MgBeS2 (Pca21); r²SCAN; volume of the unit cell: 581.4 Å³; number of formula units Z: 8